Computed values

HSE06+D3(BJ) gives TeSe3O8 in Ama2 a unit cell volume of 704.4 Å³ and a number of atoms in the cell of 48.